## triclinic F5OV2 [P1, #1]
r²SCAN+U shifted to the HSE06 gap results
refractive index at 589 nm (at 40° from a): 1.69
refractive index at 589 nm (at 47° from b): 1.93
refractive index at 589 nm (at 50° from a): 2.16

## tetragonal IrMoZn [P4mm, #99]
DFT (r2SCAN) results
states at the Fermi level: 0.39 per eV per atom

## Na2AgHgF8 [P-1]
DFT (r2SCAN) results
electron mass (at 32° from the normal to the bc plane): 7.1 m_e
electron mass (at 16° from [01−1]): 16 m_e

## P63/mmc BaNiO3(10-10) on Fd-3m MgAl2O4(111)
r²SCAN+rVV10 results
work of separation: 2.32 J/m²
shortest distance across: 1.83 Å
interface dipole: -0.87 eV

## hexagonal HgKSb [P6_3/mmc, #194]
r²SCAN+rVV10 results
interband ε2 (0.5 eV): 11
interband ε2 (0.75 eV): 9.4
interband ε2 (1 eV): 8.9
interband ε2 (1.25 eV): 6.8
interband ε2 (1.5 eV): 6.0
interband ε2 (2 eV): 5.9

## tetragonal C8H9CuF8N4Sb [P4/nmm, #129]
r²SCAN+rVV10 results
energy above hull: 200 meV/atom
cohesive energy: 4.55 eV/atom
density: 2.64 g/cm³
formation energy with spin-orbit coupling: -0.814 eV/atom

## cubic AlCo4CuSe8 [F-43m, #216]
DFT (r2SCAN) results
field gradient Vzz (Cu): 0.00 ×10²¹ V/m²
field gradient Vzz (Co): -2.82 ×10²¹ V/m²
field gradient's asymmetry (Co): 0.00
quadrupole coupling size (Co): 28.7 MHz
highest NQR line (Co): 6.14 MHz
field gradient Vzz (Al): 0.00 ×10²¹ V/m²

## MgSc2N [P63/mmc]
MACE-MPA-0 (machine-learned potential) results
remark: without LO-TO splitting
highest zone-center phonon: 396 cm⁻¹

## tetragonal CoMn2Po3 [I-4m2, #119]
DFT (r2SCAN) results
magnetic moment: 0.00 μB per atom

## orthorhombic F2IrO [Pca2_1, #29]
hybrid DFT (HSE06) results
theoretical band gap: 0.71 eV

## CaZn(CO3)2 [R-3], at 300 K
DFT (r2SCAN) results
cubic forces at classical thermal displacements percent of harmonic: 13
four phonon percent of heat carrying phonons scattering: 11
tunnelling percent of conductivity: 10

## orthorhombic ordered Hf0.5Zr0.5Ir [Cmcm, #63]
DFT (r2SCAN) results
magnetic moment: 0.00 μB per atom

## Ca2Ga2SiO6(OH)2 [I-42m], electrons
r²SCAN + spin-orbit coupling results
Seebeck coefficient at 900 K (doping 1e+18 per cm³): -538 μV/K
Seebeck coefficient at 900 K (doping 1e+19 per cm³): -342 μV/K
Seebeck coefficient at 900 K (doping 1e+20 per cm³): -159 μV/K

## B4N2PAs [R3m]
DFT-LDA results
remark: doubtful: it includes the strain energy of another functional's geometry
formation energy: -0.33 eV per atom

## Mg2ZrN2 [P-3m1]
DFT (r2SCAN) results
root mean square Fermi speed: 0.60 ×10⁶ m/s
coupling weighted logarithmic mean phonon energy: 38 meV
coupling weighted root mean square phonon energy: 46 meV
lambda times mean square phonon energy: 690 meV²
phonon energy below which half of lambda lies: 44 meV
highest phonon energy: 74 meV

## monoclinic AsFrH(010) slab [C2/m, #12], 8.6 Å film
hybrid DFT (HSE06) results
theoretical smallest direct gap: 0.237 eV

## TiC(100)/ML WS2 contact
r²SCAN+rVV10 with HSE06 band edges results
remark: this method failed a lab check: a barrier's change between two contacts, against spectra
electron barrier: 0.777 eV
hole barrier: 1.29 eV

## orthorhombic Ge2La5Sb2 [Cmce, #64]
r²SCAN+rVV10 results
electrons per atom (filled shells, La 5d): 2.0
electrons per atom (filled shells, La 4f): 0.1
band centre from the Fermi level (filled shells, La 4f): -1.56 eV
electrons per atom (filled shells, Ge 4s): 1.4
band centre from the Fermi level (filled shells, Ge 4s): -7.87 eV
electrons per atom (filled shells, Ge 4p): 2.9

## Sr7V4Te12O41 [P-1]
DFT (r2SCAN) results
formation energy: -2.00 eV per atom

## SbO2F [Cc], O vacancy, site 4a at 0.07 0.08 0.75
r²SCAN with HSE06 band edges results
remark: further charges may be stable
emission width at 300 K (hole capture at charge 0): 0.61 eV

## tetragonal O10SiV4 [P4_2/m, #84]
r²SCAN+U results
bulk modulus: 271 GPa

## Tl2HgI2Br2 [Ama2]
r²SCAN+rVV10 results
volume: 35.9 Å³ per atom

## HgGaSeBr [P3m1]
r²SCAN+rVV10 results
mean Bader basin volume (Hg): 37.2 Å³
mean Bader basin volume (Ga): 13.9 Å³
mean Bader basin volume (Se): 30.2 Å³
mean Bader basin volume (Br): 33.6 Å³

## orthorhombic Al6CuNi5 [Immm, #71]
DFT (PBEsol) results
longitudinal speed of sound in a polycrystal: 6.847 km/s
transverse speed of sound in a polycrystal: 3.862 km/s
elastic Debye temperature: 532.5 K

## Dy2Ti2O5Se2 [I4/mmm]
DFT (r2SCAN) results
electron effective mass: 0.92 electron masses

## 2H-tungsten(IV) selenide, point defect Cr_i
r²SCAN+rVV10 with HSE06 band edges results
remark: further charges may be stable
unpaired electrons (charge +2): 4
unpaired electrons (charge +1): 5

## trigonal CsF6LiRh [P312, #149]
DFT (r2SCAN) results
magnetisation: 0.074 T

## orthorhombic LaO3Rb3 [Imma, #74]
DFT (r2SCAN) results
energy above hull: 29 meV/atom
cohesive energy: 4.14 eV/atom
density: 4.38 g/cm³

## C10H17N3O5S [P21]
r²SCAN+rVV10 results
volume: 8.6 Å³ per atom

## Er3Si5(0001)/Si(111) contact with Al dopant atoms on interfacial Si sites, 1.3×10¹⁴ per cm²
DFT (r2SCAN) results
remark: an idealized interface; this method failed its lab check
shift of the electron barrier (doped less clean): 0.23 eV

## cubic CoGaNbRh [F-43m, #216]
DFT (r2SCAN) results
shear modulus: 74.8 GPa
Young's modulus: 200 GPa
Poisson ratio: 0.34
density: 9.50 g/cm³
hydrostatic bulk modulus: 208 GPa
universal anisotropy index: 1.6

## cubic HfMoZn4 [F-43m, #216]
DFT (r2SCAN) results
states at the Fermi level per eV per atom of its element (Hf 5d): 0.35
states at the Fermi level per eV per atom of its element (Mo 4d): 1.32
states at the Fermi level per eV per atom of its element (Zn 3d): 0.013